Computed values

| Formula | Space group | Case | Functional | Remark | Result | experiment |
|---|---|---|---|---|---|---|
| Fe$_3$Ni$_2$Pd$_2$ | Cmmm | - | DFT-r2SCAN | - | interband imaginary permittivity ε″ at 3 eV 15; interband imaginary permittivity ε″ at 5 eV 5.6 | - |
| Zr$_3$Pt$_2$S$_7$Se$_3$ | P3m1 | - | HSE06+D3 | - | theoretical min. direct gap 1.238 eV | - |
| SiO$_2$ | P6$_3$22 | - | DFT-r2SCAN | - | electron density-of-states effective mass 0.57 m₀; effective conduction band density of states (300 K) 1.1e+19 per cm³; gap to the next-higher conduction band 1.83 eV; effective mass of holes 2.7 m₀; hole DOS mass m$_{dh}$ 4.5 m₀; effective valence band density of states (300 K) 2.4e+20 per cm³ | - |
| Hg2SO3F4 | P21/c | - | HSE06+D3 | - | theoretical direct band gap 3.03 eV; theoretical SOC-corrected band gap 2.82 eV; theoretical density 6.61 g/cm3; E$_{hull}$ (compound itself excluded from the hull) 25 meV per atom | - |
| Ag$_2$InAlSe$_4$ | I-4 | - | r2SCAN+rVV10 | - | V$_{zz}$(In) -0.96 ×10²¹ V/m²; In quadrupolar asymmetry parameter η$_Q$ 0.00; magnitude of the In quadrupole coupling constant 18.0 MHz; position of the highest-frequency peak in the indium NQR spectrum 2.99 MHz; V$_{zz}$(Al) 0.138 ×10²¹ V/m²; Al quadrupolar asymmetry parameter η$_Q$ 0.00 | - |
| YAlGeO5 | Pbam | - | DFT-HSE06 | - | E$_f$ -2.87 eV atom⁻¹ | - |
| CaNH | Pnma | - | r2SCAN shifted to the HSE06 gap | - | theoretical offset of the absorption onset above the band gap 0.21 eV; photon energy at which the direct absorption coefficient reaches 10 μm⁻¹ 4.46 eV; direct contribution to the absorption coefficient at 589 nm 0.00 per μm; ideal solar cell efficiency η (thickness L = 0.5 μm, direct absorption) 6.0 % | - |
| SnSi$_3$ | Pmmn | -4.5% strain applied along the [010] axis | DFT-PBEsol | - | elastic strain energy 19.39 meV per atom; σ$_{uniaxial}$ (tensile > 0) -6.001 GPa | - |
| Sn$_2$Ge$_3$SSe$_4$ | R3m | +1.2% isotropic strain within the (10-10) plane | DFT-HSE06 | - | theoretical electronic band gap 0.42 eV | - |
| Si$_{0.83}$Li$_{0.17}$O$_{1.745}$ glass | - | - | r2SCAN+rVV10 | a learned potential made the glass | mass per unit volume 2.27 g/cm3 | - |
| KLiHfCl6 | P-31c | - | DFT-HSE06 | - | theoretical electronic band gap 5.78 eV | - |
| NaCuF$_3$ | P2$_1$/c | - | DFT-r2SCAN | elastically unstable | C$_{44}$ 30.7 GPa; C$_{55}$ 24.7 GPa; C$_{66}$ -20.6 GPa; C$_{15}$ -9.8 GPa; C$_{25}$ -1.3 GPa; C$_{35}$ -2.1 GPa | - |
| Ga₂IrRhSr | I4̄m2 | - | DFT-r2SCAN | - | R(450 nm) 49 %; R(550 nm) 49 %; R(633 nm) 58 %; R(650 nm) 59 % | - |
| BaCaMgSbAs | Cmc2$_1$ | - | r2SCAN+rVV10 | - | magnitude of the As quadrupole coupling constant 35.5 MHz; position of the highest-frequency peak in the arsenic NQR spectrum 18.0 MHz | - |
| SrAu$_{11}$Ga | C2/m | - | DFT-r2SCAN | - | average interband ε₂ between 800 and 2500 nm 49 | - |
| Mg6InSn2 | Immm | - | DFT-r2SCAN | - | V$_{zz}$(In) 6.15 ×10²¹ V/m²; In quadrupolar asymmetry parameter η$_Q$ 0.84; magnitude of the In quadrupole coupling constant 115 MHz; position of the highest-frequency peak in the indium NQR spectrum 18.0 MHz; V$_{zz}$(Sn) -8.96 ×10²¹ V/m²; Sn quadrupolar asymmetry parameter η$_Q$ 0.92 | - |
| Pd$_3$AuB | C2/m | - | DFT-r2SCAN | - | ħω_p (intraband, unscreened) 5.94 eV; minimum principal-axis bare plasma energy ħω_p,min 5.54 eV; lowest plasmon energy 21.49 eV; quasi-static Q$_{LSPR}$ (−ε$_1$/ε$_2$) at 633 nm 0.49; percentage of solar radiation absorbed by an opaque slab 34 %; VLT (10 nm film) 33 % | - |
| Aurivillius-phase SrBi$_2$Ta$_2$O$_9$ | Cmc2$_1$ | vanadium replacing Ta | DFT-HSE06 | - | (+2/+4) thermodynamic transition level above the valence band edge 0.71 eV; (+2/+4) thermodynamic transition level below the conduction band edge 3.06 eV; (0/+2) thermodynamic transition level above the valence band edge 0.95 eV; (0/+2) thermodynamic transition level below the conduction band edge 2.83 eV; (-1/0) thermodynamic transition level above the valence band edge 1.88 eV; (-1/0) thermodynamic transition level below the conduction band edge 1.89 eV | - |
| Co$_2$Ta$_9$S$_6$ | P-62m | - | DFT-r2SCAN | has imaginary modes | frequency of the most unstable phonon mode -12 cm^-1; maximum phonon frequency 430 cm^-1 | - |
| Rh$_3$Ir | I4/mmm | - | DFT-r2SCAN | - | n(Rh 4d) per atom summed over filled states 8.1; Rh 4d-band center vs. E$_F$ (occupied states) -3.24 eV; n(Ir 5d) per atom summed over filled states 7.8; Ir 5d-band center vs. E$_F$ (occupied states) -3.61 eV | - |
| Ca$_4$Al$_2$Si$_2$O$_{11}$ | C2 | - | DFT-r2SCAN | - | average on-site IFC (Ca) 127 N/m; average on-site IFC (Al) 317 N/m; average on-site IFC (Si) 751 N/m; average on-site IFC (O) 274 N/m | - |
| InSn$_3$I$_8$ | R-3m | - | DFT-HSE06 | - | largest magnitude of the magnetisation integrated over one In-centred atomic sphere 0.31 Bohr magnetons | - |
| Li$_5$Be$_{12}$Al$_{12}$ | I-43m | - | DFT-r2SCAN | - | net magnetization 0.00 Bohr magnetons per atom | - |
| Hg$_3$(AsO$_4$)Br | P2$_1$3 | - | DFT-r2SCAN | - | n(Hg 5d) per atom summed over filled states 9.9; DOS-weighted average of E − E$_{VBM}$ over occupied Hg 5d states -5.53 eV; n(As 4s) per atom summed over filled states 0.5; DOS-weighted average of E − E$_{VBM}$ over occupied As 4s states -8.98 eV; n(As 4p) per atom summed over filled states 1.2; DOS-weighted average of E − E$_{VBM}$ over occupied As 4p states -4.97 eV | - |
| Rb2Be(SO4)2·2H2O | P21/c | - | DFT-r2SCAN | - | energy above the convex hull 0.0 meV per atom; atomization energy per atom 4.30 eV atom⁻¹; theoretical density 2.72 g/cm3 | density = 2.722 g/cm³ (calculated from X-ray cell) |
| Mg$_3$Au$_4$Ga | P4/mmm | - | DFT-r2SCAN | - | E$_f$ -0.49 eV atom⁻¹ | - |
| Zn(0001) [P6$_3$/mmc]/Rb$_2$HgO$_2$(001) [I4/mmm] stack | - | - | r2SCAN+rVV10 with HSE06 band edges | this method failed a lab check: a barrier's change between two metals on one substrate | n-type barrier height 2.62 eV; p-type barrier height 0.78 eV | - |
| La$_2$TiCo$_{16}$ | R3m | - | r2SCAN + spin-orbit coupling | - | spin magnetization 1.15 T | - |
| CeAm$_4$N$_5$ | R-3m | - | DFT-r2SCAN | - | ω$_p$ 1.65 eV; r.m.s. Fermi speed 1.27 ×10⁵ m/s; product of resistivity and mean free path 27.8 ×10⁻¹⁶ Ω m²; minimum plasma frequency 0.03 eV; highest plasma frequency ω$_p$ in any direction 2.02 eV; ρ × λ (best axis) 18.5 ×10⁻¹⁶ Ω m² | - |
| NaTcO(AsO$_4$) | C2/c | - | DFT-r2SCAN | - | net magnetization 0.00 Bohr magnetons per atom | - |
| Ni$_5$AlP | P4/mmm | - | DFT-r2SCAN | - | real part of the dielectric constant at a wavelength of 633 nm -9.1; optical dielectric constant (imaginary part, 633 nm) 20 | - |
| Na2ScTiS4 | P2/m | - | DFT-r2SCAN | - | volume 19.4 Å³ per atom | - |